Simulation summary

Compound; Symmetry; Case; Theory; Remark; Result
Ag2TeSeS2; No. 9; (11-1) slab, outermost layer 0.5 Ag (out of AgSe), subsurface S, from the bulk band edges; r2SCAN+rVV10; -; surface electron affinity 4.18 eV
CaBi2O4; No. 43; (010) slab, 8.9 Å thick film; HSE06 hybrid DFT; -; surface electron affinity 2.19 eV
MgZnSi2P4; No. 82; (001) slab, outermost layer half a plane of P, subsurface MgSi, from the bulk band edges; HSE06 hybrid DFT; -; surface electron affinity 4.16 eV
BaMg2Sb2; I4/mmm; (101) surface, ending in half a plane of Ba over Mg, from the bulk band edges; HSE06 hybrid DFT; -; surface electron affinity 2.02 eV
orthoferrite TmFeO3; -; (121) slab, outermost layer O, subsurface 2 O, O and O, from the bulk band edges; r2SCAN+U; 4f levels left out; surface electron affinity 3.98 eV
SbOF3; No. 2; (001) slab, outermost layer F, subsurface F, from the bulk band edges; r2SCAN+rVV10; -; surface electron affinity 6.55 eV
AgHg2GaS4; No. 121; (110) slab, outermost layer S, subsurface 2 Hg, from the bulk band edges; HSE06 hybrid DFT; -; surface electron affinity 5.24 eV
cubic NaO3Cl; -; (110) slab, 9.3 Å thick film; r2SCAN meta-GGA; -; surface electron affinity 1.10 eV
Zn2Ge2AsP3; No. 5; (11-1) slab, outermost layer ZnGeP2, subsurface ZnGeAsP, from the bulk band edges; r2SCAN meta-GGA; -; surface electron affinity 4.04 eV
CoPSe; P21/c; (100) surface, 11.1 Å film; GGA-PBEsol; -; surface electron affinity 4.65 eV
half-Heusler TiPtGe; No. 216; (111) slab, outermost layer Ge, subsurface Pt, from the bulk band edges; r2SCAN meta-GGA; -; surface electron affinity 4.02 eV
γ-lithium iodate; -; (110) slab, outermost layer LiO, subsurface Li, from the bulk band edges; r2SCAN meta-GGA; -; surface electron affinity 2.78 eV
lanthanum orthoantimonate (LaSbO4); No. 14; (11-2) slab, outermost layer half a plane of O, subsurface O, 2 O, half a plane of O and Sb2O, from the bulk band edges; r2SCAN meta-GGA; -; surface electron affinity 3.29 eV
KVP2S7; C2; (021) surface, ending in S over S and P, from the bulk band edges; r2SCAN meta-GGA; -; surface electron affinity 4.58 eV
zinc azide (Zn(N3)2); No. 14; (010) slab, outermost layer N, subsurface N, from the bulk band edges; HSE06 hybrid DFT; -; surface electron affinity 2.93 eV
CdHg4Te5; No. 119; (100) slab, 9.2 Å thick film; DFT-LDA; -; surface electron affinity 4.36 eV
LuTaO4; I41/a; (001) surface, ending in 2 O over LuTa, from the bulk band edges; r2SCAN meta-GGA; -; surface electron affinity 3.09 eV
MnPtS4; C2/m; (100) surface, ending in 2 S over MnPt, from the bulk band edges; r2SCAN+rVV10; -; surface electron affinity 5.28 eV
AuSb2F12; No. 2; (101) slab, outermost layer 2 F, subsurface F, from the bulk band edges; r2SCAN+rVV10; -; surface electron affinity 7.62 eV
PdSiS3; No. 12; (100) slab, outermost layer S, subsurface S and Pd, from the bulk band edges; HSE06 hybrid DFT; -; surface electron affinity 4.40 eV
diamond cubic Si; Fd-3m; (311) surface, 6.6 Å film, hydrogen-capped; N12; -; surface electron affinity 3.08 eV
yttrium hydroxysulfate (Y(SO4)(OH)); No. 14; (011) slab, outermost layer O (out of SO), subsurface O (out of YO), half a plane of H, Y (out of YO), 2 O, S (out of SO) and 2 O, from the bulk band edges; r2SCAN meta-GGA; -; surface electron affinity 1.35 eV
CsBa2Cr2F11; No. 139; (001) slab, outermost layer CsF, subsurface Cr, from the bulk band edges; r2SCAN+U; -; surface electron affinity 1.63 eV
BaCaSi; Pnma; (100) surface, ending in Ba over Ca, from the bulk band edges; r2SCAN meta-GGA; -; surface electron affinity 1.52 eV
Ti(CO3)2; P21/c; (010) surface, ending in 2 O over C, from the bulk band edges; HSE06 hybrid DFT; -; surface electron affinity 6.11 eV
BaMg2P2; No. 139; (001) slab, outermost layer half a plane of Ba, subsurface P, from the bulk band edges; HSE06 hybrid DFT; -; surface electron affinity 0.78 eV
Cd3Zn2Te5; Cm; (010) surface, 8.9 Å film; HSE06 hybrid DFT; -; surface electron affinity 3.43 eV
Al4PAsSb2; No. 156; (11-20) slab, 4.1 Å thick film; DFT-LDA; -; surface electron affinity 3.98 eV
RbCeTe2; No. 166; (10-14) slab, outermost layer Te, subsurface RbCe, from the bulk band edges; r2SCAN+rVV10; -; surface electron affinity 2.95 eV
TiMn2S6; -; neutral v_Mn center in a sheet, 27-atom host supercell; HSE06 hybrid DFT; doubtful; electron affinity 5.62 eV
delafossite-type copper tantalum nitride; -; (01-18) slab, outermost layer N, subsurface CuTa, from the bulk band edges; r2SCAN meta-GGA; -; surface electron affinity 4.32 eV
Ag2GeS3; No. 36; (100) slab, outermost layer AgS, subsurface GeS, from the bulk band edges; HSE06 hybrid DFT; -; surface electron affinity 4.58 eV